Simulation summary

Lu2S7Si2 [C2/m] | DFT (r2SCAN) | mean distance between the S site and its first-shell neighbors: 2.116 Å